Simulation summary

crystal, space group, theory, result
ZrZn22, Fd-3m, r2SCAN, mean Bader basin volume (Zr) 15.3 Å³; mean Bader basin volume (Zn) 14.6 Å³
Rb2Ag2NpS4, C2/m, r2SCAN+rVV10, mean Bader basin volume (Rb) 27.0 Å³; mean Bader basin volume (Ag) 18.9 Å³; mean Bader basin volume (Np) 19.1 Å³; mean Bader basin volume (S) 28.7 Å³
LaInSn2Cl8, P-1, r2SCAN+rVV10, mean Bader basin volume (La) 21.2 Å³; mean Bader basin volume (In) 31.6 Å³; mean Bader basin volume (Sn) 25.6 Å³; mean Bader basin volume (Cl) 32.8 Å³
BaCe2MnN4, Cmcm, r2SCAN, mean Bader basin volume (Ba) 24.7 Å³; mean Bader basin volume (Ce) 17.1 Å³; mean Bader basin volume (Mn) 10.4 Å³; mean Bader basin volume (N) 15.5 Å³
orthorhombic CoTe2, Pnnm, r2SCAN, mean Bader basin volume (Co) 12.7 Å³; mean Bader basin volume (Te) 27.2 Å³
Sc2Ir5AlB2, P4/mbm, r2SCAN, mean Bader basin volume (Sc) 9.3 Å³; mean Bader basin volume (Ir) 19.3 Å³; mean Bader basin volume (Al) 4.6 Å³; mean Bader basin volume (B) 6.4 Å³
Hf3Mo2Au, P4/mmm, r2SCAN, mean Bader basin volume (Hf) 14.7 Å³; mean Bader basin volume (Mo) 21.5 Å³; mean Bader basin volume (Au) 24.2 Å³
Mn2VO4, P1, r2SCAN+U, mean Bader basin volume (Mn) 10.4 Å³; mean Bader basin volume (V) 7.4 Å³; mean Bader basin volume (O) 12.8 Å³
SrIn4Sn, P6/mmm, r2SCAN, mean Bader basin volume (Sr) 20.7 Å³; mean Bader basin volume (In) 29.1 Å³; mean Bader basin volume (Sn) 29.8 Å³
CaAsN, P21/m, r2SCAN, mean Bader basin volume (Ca) 13.0 Å³; mean Bader basin volume (As) 24.3 Å³; mean Bader basin volume (N) 17.8 Å³
W2Mo13, P-1, r2SCAN, mean Bader basin volume (W) 16.9 Å³; mean Bader basin volume (Mo) 15.5 Å³
VAsO2, C2/m, r2SCAN+U, mean Bader basin volume (V) 7.9 Å³; mean Bader basin volume (As) 18.0 Å³; mean Bader basin volume (O) 11.7 Å³
TaNbCSe2, P3m1, r2SCAN+rVV10, mean Bader basin volume (Ta) 11.9 Å³; mean Bader basin volume (Nb) 12.0 Å³; mean Bader basin volume (C) 12.1 Å³; mean Bader basin volume (Se) 25.3 Å³
DyPdSb, P63mc, r2SCAN, mean Bader basin volume (Dy) 17.0 Å³; mean Bader basin volume (Pd) 22.1 Å³; mean Bader basin volume (Sb) 28.0 Å³
FrRbTe2, Pnma, r2SCAN+rVV10, mean Bader basin volume (Fr) 47.4 Å³; mean Bader basin volume (Rb) 32.0 Å³; mean Bader basin volume (Te) 55.3 Å³
ZnMoO4, C2/m, r2SCAN, mean Bader basin volume (Zn) 8.8 Å³; mean Bader basin volume (Mo) 10.9 Å³; mean Bader basin volume (O) 15.1 Å³